Computed values

DFT (r2SCAN) predicts that InIrO (space group P1, no. 1) has a volume of the conventional unit cell of 1081 Å³ and a number of formula units Z of 24. DFT (PBEsol) predicts that Nb2NiAl3 (space group R-3m) has a volume of the conventional unit cell (hexagonal axes) of 263.4 Å³ and a number of formula units Z of 3. r2SCAN+rVV10 gives Br$_4$F$_6$Ru (space group P2$_1$/c, no. 14) a volume of the conventional unit cell (22 atoms) of 424.6 Å³. DFT (PBE) predicts that LaNaSi$_4$ (space group Pmmm, no. 47) has a volume of the conventional unit cell of 129.7 Å³ and a number of formula units Z of 1. vdW-DF3-opt1 predicts that CdMg$_2$S$_3$SeZn (space group Cm, no. 8) has a volume of the conventional unit cell (16 atoms) of 369.8 Å³. DFT (PBE) gives ErIr3B (space group Pm-3m) a volume of the conventional unit cell (5 atoms) of 74.40 Å³. DFT (r2SCAN) gives CSi7 (space group Amm2) a volume of the conventional unit cell (Z = 2) of 278.7 Å³. DFT (r2SCAN) gives F$_6$PbRa (space group R-3, no. 148) a volume of the conventional unit cell (hexagonal axes, 24 atoms) of 381.8 Å³. DFT (PBEsol) gives Cs3H2Br (space group P-3m1) a volume of the conventional unit cell (Z = 1) of 215.3 Å³. GFN1-xTB (tight binding) predicts that GeSi (space group P6$_3$/mmc, no. 194) has a volume of the conventional unit cell of 74.30 Å³ and a number of formula units Z of 2. r2SCAN+U+rVV10 predicts that Cl$_8$Fe$_2$PdTl (space group C2/m, no. 12) has a volume of the conventional unit cell (24 atoms) of 630.5 Å³. r2SCAN+U gives Na3Ca2WO6 (space group C2/m) a volume of the conventional unit cell of 304.6 Å³ and a number of atoms in the cell of 24. DFT (r2SCAN) gives Bi$_2$F$_7$Tl (space group Cm, no. 8) a volume of the conventional unit cell of 331.0 Å³, a number of formula units Z of 2 and a volume per atom of 16.55 Å³. DFT (r2SCAN) predicts that CeY2Cu2Al7 (space group R-3m) has a volume of the conventional unit cell (hexagonal axes) of 671.4 Å³ and a number of formula units Z of 3. DFT (r2SCAN) predicts that Co$_6$FePt (space group C2/m, no. 12) has a volume of the conventional unit cell (16 atoms) of 186.1 Å³ and a volume per atom of 11.63 Å³. PET-OMat-S (machine-learned potential) predicts that KLi₂LuSb₂ (space group #12) has a volume of the conventional unit cell of 324.4 Å³ and a number of atoms in the cell of 12. PET-OMat-S (machine-learned potential) gives Ga$_2$NP (space group P3m1, no. 156) a volume of the conventional unit cell (4 atoms) of 64.49 Å³. DFT (PBEsol) predicts that CsO$_{12}$Os$_4$Rb (space group I-4m2, no. 119) has a volume of the conventional unit cell of 517.0 Å³ and a number of formula units Z of 2. rVV10 predicts that tetragonal PtS has a volume of the conventional unit cell of 77.91 Å³, a number of formula units Z of 2 and a volume per atom of 19.48 Å³. DFT (r2SCAN) predicts that Ag$_2$AlAu$_4$Y (space group R-3m, no. 166) has a volume of the conventional unit cell (hexagonal axes) of 442.3 Å³ and a number of atoms in the cell of 24. PET-OMAD-S (machine-learned potential) gives ordered InAs$_{0.5}$Sb$_{0.5}$ (space group C2/m, no. 12) a volume of the conventional unit cell of 399.4 Å³, a number of atoms in the cell of 16 and a volume per atom of 24.96 Å³. DFT (r2SCAN) predicts that Ga$_3$La$_4$ (space group I-43d, no. 220) has a volume of the conventional unit cell (28 atoms) of 828.0 Å³. DFT (r2SCAN) predicts that Pt3In2 (space group R-3m) has a volume of the conventional unit cell (hexagonal axes) of 567.3 Å³ and a number of atoms in the cell of 30. MACE-MPA-0 (a learned potential that was trained on PBE), at its own relaxed structure and not DFT's predicts that C15 LaRh$_2$ has a volume of the conventional unit cell (Z = 8) of 460.6 Å³ and a volume per atom of 19.19 Å³. DFT (r2SCAN) predicts that Ag$_4$Li$_3$Ti (space group P4/nmm, no. 129) has a volume of the conventional unit cell of 264.6 Å³ and a number of formula units Z of 2. DFT (PBEsol) gives tetragonal CsO2 (space group I4/mmm) a volume of the conventional unit cell (Z = 2) of 133.3 Å³. DFT (PBEsol) predicts that Nb$_2$Os (space group P-3m1, no. 164) has a volume of the conventional unit cell of 96.89 Å³ and a number of atoms in the cell of 6. SOGGA11 predicts that Bi$_2$CdSr$_2$ (space group Cmc2$_1$, no. 36) has a volume of the conventional unit cell (20 atoms) of 763.9 Å³. DFT (PBEsol) predicts that B$_4$Co$_3$Ni (space group Cm, no. 8) has a volume of the conventional unit cell of 122.3 Å³ and a number of atoms in the cell of 16. PET-OMat-S (machine-learned potential) gives L10 PtZn (space group P4/mmm, no. 123) a volume of the conventional unit cell (Z = 1) of 29.24 Å³. DFT (r2SCAN) gives BCaGaO$_4$ (space group Ccc2, no. 37) a volume of the conventional unit cell (Z = 8) of 751.5 Å³. MACE-MPA-0 (machine-learned potential) gives CrN$_2$O$_2$Sc$_2$ (space group P-6m2, no. 187) a volume of the conventional unit cell of 83.10 Å³, a number of formula units Z of 1 and a volume per atom of 11.87 Å³.